crystal & symmetry & system & method & remark & result \\
\hline
orthorhombic V$_3$GeN & Cmcm & dilute Mo impurity & DFT-r2SCAN & it replaces V & heat of solution ΔH$_{sol}$ at the solubility limit 0.58 eV; solute-induced volume change 2.6 Å³ per solute atom \\
Y2Ir2O7 & Fd-3m & dilute Ag solute & DFT-r2SCAN & it replaces Y & heat of solution ΔH$_{sol}$ at the solubility limit 0.38 eV; solute-induced volume change -0.3 Å³ per solute atom \\
MgAg2In & Fm-3m & dilute Mn solute & DFT-r2SCAN & it replaces Mg & heat of solution ΔH$_{sol}$ at the solubility limit 0.19 eV; solute-induced volume change -2.8 Å³ per solute atom; solute magnetic moment 4.3 μ_B \\
cubic SiP$_2$ & - & dilute As impurity & DFT-r2SCAN & it replaces P & heat of solution ΔH$_{sol}$ at the solubility limit 0.37 eV; solute-induced volume change 3.9 Å³ per solute atom \\
trigonal InMg$_2$Sc$_3$ & P$\bar{3}$m1 & dilute Cu impurity & DFT-r2SCAN & it replaces Mg & heat of solution ΔH$_{sol}$ at the solubility limit 0.36 eV; solute-induced volume change -11.5 Å³ per solute atom \\
tetragonal Ga$_4$Co$_2$Mn & P4/mmm & dilute Cu impurity & DFT-r2SCAN & it replaces Co & heat of solution ΔH$_{sol}$ at the solubility limit -0.18 eV; solute-induced volume change 3.8 Å³ per solute atom \\
α-Ta2C & P-3m1 & dilute Co solute & DFT-r2SCAN & it replaces Ta & heat of solution ΔH$_{sol}$ at the solubility limit 2.21 eV; solute-induced volume change -4.4 Å³ per solute atom; solute magnetic moment 1.6 μ_B \\
Nb3VS6 & P6322 & dilute Sc solute & DFT-r2SCAN & it replaces V & heat of solution ΔH$_{sol}$ at the solubility limit 0.25 eV; solute-induced volume change 7.8 Å³ per solute atom \\
rock-salt ZrN & Fm$\bar{3}$m & dilute Hf-on-Zr substitution (Hf$_\text{Zr}$) & DFT-r2SCAN & - & heat of solution ΔH$_{sol}$ at the solubility limit 0.19 eV; solute-induced volume change -0.9 Å³ per solute atom; binding energy E$_b$ of the most strongly bound adjacent solute–vacancy pair 0.04 eV \\
Nb3Si2 & P4/mbm & dilute As solute & DFT-r2SCAN & it replaces Si & heat of solution ΔH$_{sol}$ at the solubility limit 0.97 eV; solute-induced volume change 2.1 Å³ per solute atom \\
cubic ZnCu$_2$Zr & Fm$\bar{3}$m & dilute Ni impurity & DFT-r2SCAN & it replaces Cu & heat of solution ΔH$_{sol}$ at the solubility limit 0.23 eV; solute-induced volume change -1.3 Å³ per solute atom \\
β-WB & Cmcm & dilute Al solute & DFT-r2SCAN & it replaces W & heat of solution ΔH$_{sol}$ at the solubility limit 0.59 eV; solute-induced volume change -1.5 Å³ per solute atom \\